DFT results

According to r²SCAN, ZnMgSi (space group Pnma, no. 62) has an energy above hull (E_hull) of 72 meV atom⁻¹, a cohesive energy per atom of 2.68 eV/atom, a D(EF) of 0.22 per eV per atom, an unrenormalised electronic heat capacity coefficient of 1.53 mJ/(mol K²) and a crystallographic density Dx of 3.86 g/cm3.
At the r2SCAN+rVV10 level, Bi3RhCa3 (space group C2/m, no. 12) shows an energy above hull (E_hull) of 88 meV atom⁻¹, a cohesive energy per atom of 3.63 eV/atom, a D(EF) of 0.53 per eV per atom, an unrenormalised electronic heat capacity coefficient of 8.75 mJ/(mol K²), a crystallographic density Dx of 7.20 g/cm3 and a SOC-corrected formation energy of -0.732 eV/atom.
According to r²SCAN, Al3Au2Ca (space group C2/m, no. 12) has an energy above hull (E_hull) of 23 meV atom⁻¹, a cohesive energy per atom of 3.90 eV/atom, a D(EF) of 0.35 per eV per atom, an unrenormalised electronic heat capacity coefficient of 4.98 mJ/(mol K²), a crystallographic density Dx of 7.35 g/cm3 and a SOC-corrected formation energy of -0.644 eV/atom.
According to r²SCAN, PtCoFe (space group Imm2, no. 44) has an energy above hull (E_hull) of 65 meV atom⁻¹, a cohesive energy per atom of 5.23 eV/atom, a D(EF) of 0.45 per eV per atom, an unrenormalised electronic heat capacity coefficient of 3.18 mJ/(mol K²), a crystallographic density Dx of 13.22 g/cm3 and a SOC-corrected formation energy of -0.193 eV/atom.
At the r²SCAN level, Zr2Mg3 (space group R-3m, no. 166) shows an energy above hull (E_hull) of 55 meV atom⁻¹, a cohesive energy per atom of 3.27 eV/atom, a D(EF) of 0.55 per eV per atom, an unrenormalised electronic heat capacity coefficient of 6.55 mJ/(mol K²) and a crystallographic density Dx of 3.64 g/cm3.
At the r2SCAN+rVV10 level, KLuAgTe3 (space group P21/m) shows an energy above hull (E_hull) of 55 meV atom⁻¹, a cohesive energy per atom of 3.71 eV/atom, a D(EF) of 0.35 per eV per atom, an unrenormalised electronic heat capacity coefficient of 4.92 mJ/(mol K²), a crystallographic density Dx of 6.05 g/cm3 and a SOC-corrected formation energy of -1.017 eV/atom.
According to r²SCAN, YGe (space group I41/amd) has an energy above hull (E_hull) of 29 meV atom⁻¹, a cohesive energy per atom of 4.95 eV/atom, a D(EF) of 0.64 per eV per atom, an unrenormalised electronic heat capacity coefficient of 3.04 mJ/(mol K²) and a crystallographic density Dx of 5.87 g/cm3.
At the r²SCAN level, Al3InAg12 (space group P4/mmm, no. 123) shows an energy above hull (E_hull) of 39 meV atom⁻¹, a cohesive energy per atom of 3.00 eV/atom, a D(EF) of 0.28 per eV per atom, an unrenormalised electronic heat capacity coefficient of 10.6 mJ/(mol K²) and a crystallographic density Dx of 9.06 g/cm3.
At the r²SCAN level, PdNi6Fe (space group P4/mmm, no. 123) shows an energy above hull (E_hull) of 36 meV atom⁻¹, a cohesive energy per atom of 4.63 eV/atom, a D(EF) of 0.81 per eV per atom, an unrenormalised electronic heat capacity coefficient of 15.28 mJ/(mol K²) and a crystallographic density Dx of 9.47 g/cm3.
At the r²SCAN level, AlGa2Nb (space group I-4m2, no. 119) shows an energy above hull (E_hull) of 0.0 meV atom⁻¹, a cohesive energy per atom of 4.35 eV/atom, a D(EF) of 0.12 per eV per atom, an unrenormalised electronic heat capacity coefficient of 1.12 mJ/(mol K²) and a crystallographic density Dx of 6.87 g/cm3.
According to r²SCAN, Pt3RhCa2As4 (space group P-4m2, no. 115) has an energy above hull (E_hull) of 125 meV atom⁻¹, a cohesive energy per atom of 4.61 eV/atom, a D(EF) of 0.61 per eV per atom, an unrenormalised electronic heat capacity coefficient of 14.5 mJ/(mol K²), a crystallographic density Dx of 9.37 g/cm3 and a SOC-corrected formation energy of -0.781 eV/atom.
According to r²SCAN, AuCuHf (space group I4mm, no. 107) has an energy above hull (E_hull) of 64 meV atom⁻¹, a cohesive energy per atom of 4.93 eV/atom, a D(EF) of 0.32 per eV per atom, an unrenormalised electronic heat capacity coefficient of 2.25 mJ/(mol K²), a crystallographic density Dx of 14.57 g/cm3 and a SOC-corrected formation energy of -0.391 eV/atom.
According to r²SCAN, GaInCaBa (space group F-43m, no. 216) has an energy above hull (E_hull) of 125 meV atom⁻¹, a cohesive energy per atom of 2.77 eV/atom, a D(EF) of 0.43 per eV per atom, an unrenormalised electronic heat capacity coefficient of 4.04 mJ/(mol K²) and a crystallographic density Dx of 4.76 g/cm3.
According to r²SCAN, Mg5HfPd4 (space group P4/mmm) has an energy above hull (E_hull) of 75 meV atom⁻¹, a cohesive energy per atom of 3.66 eV/atom, a D(EF) of 0.41 per eV per atom, an unrenormalised electronic heat capacity coefficient of 9.7 mJ/(mol K²), a crystallographic density Dx of 7.12 g/cm3 and a SOC-corrected formation energy of -0.528 eV/atom.
According to r²SCAN, La2ZrCo9 (space group R-3m) has an energy above hull (E_hull) of 139 meV atom⁻¹, a cohesive energy per atom of 4.64 eV/atom, a D(EF) of 0.95 per eV per atom, an unrenormalised electronic heat capacity coefficient of 27.0 mJ/(mol K²) and a crystallographic density Dx of 8.38 g/cm3.
According to r²SCAN, Co3ZrSc2 (space group P-3m1, no. 164) has an energy above hull (E_hull) of 0.0 meV atom⁻¹, a cohesive energy per atom of 4.99 eV/atom, a D(EF) of 0.38 per eV per atom, an unrenormalised electronic heat capacity coefficient of 5.34 mJ/(mol K²) and a crystallographic density Dx of 6.27 g/cm3.
At the r²SCAN level, Ga3RhSc8 (space group P63mc, no. 186) shows an energy above hull (E_hull) of 0.0 meV atom⁻¹, a cohesive energy per atom of 4.46 eV/atom, a D(EF) of 0.14 per eV per atom, an unrenormalised electronic heat capacity coefficient of 4.0 mJ/(mol K²) and a crystallographic density Dx of 4.55 g/cm3.
At the r²SCAN level, AlAu2Pd4 (space group P1, no. 1) shows an energy above hull (E_hull) of 37 meV atom⁻¹, a cohesive energy per atom of 4.22 eV/atom, a D(EF) of 0.34 per eV per atom, an unrenormalised electronic heat capacity coefficient of 5.53 mJ/(mol K²), a crystallographic density Dx of 12.96 g/cm3 and a SOC-corrected formation energy of -0.387 eV/atom.
At the r²SCAN level, Pd3NiGe4 (space group Pm, no. 6) shows an energy above hull (E_hull) of 17 meV atom⁻¹, a cohesive energy per atom of 4.42 eV/atom, a D(EF) of 0.28 per eV per atom, an unrenormalised electronic heat capacity coefficient of 5.20 mJ/(mol K²) and a crystallographic density Dx of 8.98 g/cm3.
At the r²SCAN level, RhNiCoCr (space group Pmmm, no. 47) shows an energy above hull (E_hull) of 65 meV atom⁻¹, a cohesive energy per atom of 4.60 eV/atom, a D(EF) of 0.67 per eV per atom, an unrenormalised electronic heat capacity coefficient of 6.36 mJ/(mol K²) and a crystallographic density Dx of 9.33 g/cm3.
According to r²SCAN, Cr5V3Ti4 (space group Amm2, no. 38) has an energy above hull (E_hull) of 87 meV atom⁻¹, a cohesive energy per atom of 4.10 eV/atom, a D(EF) of 1.00 per eV per atom, an unrenormalised electronic heat capacity coefficient of 28.3 mJ/(mol K²) and a crystallographic density Dx of 6.04 g/cm3.
According to r²SCAN, Au2CuSr2 (space group C2/m, no. 12) has an energy above hull (E_hull) of 52 meV atom⁻¹, a cohesive energy per atom of 3.47 eV/atom, a D(EF) of 0.44 per eV per atom, an unrenormalised electronic heat capacity coefficient of 5.25 mJ/(mol K²), a crystallographic density Dx of 8.04 g/cm3 and a SOC-corrected formation energy of -0.609 eV/atom.
At the r²SCAN level, La2PtP2 (space group P63/mmc) shows an energy above hull (E_hull) of 7 meV atom⁻¹, a cohesive energy per atom of 5.72 eV/atom, a D(EF) of 0.22 per eV per atom, an unrenormalised electronic heat capacity coefficient of 2.65 mJ/(mol K²), a crystallographic density Dx of 7.45 g/cm3 and a SOC-corrected formation energy of -1.644 eV/atom.
According to r²SCAN, LaCe2YP4 (space group P2/m) has an energy above hull (E_hull) of 13 meV atom⁻¹, a cohesive energy per atom of 5.49 eV/atom, a D(EF) of 0.76 per eV per atom, an unrenormalised electronic heat capacity coefficient of 14.24 mJ/(mol K²) and a crystallographic density Dx of 5.11 g/cm3.